DFT results

CuAgKO$_4$ (C2/m) was studied in DFT (r2SCAN), where its share of O p in the states at the Fermi level equals 79 %.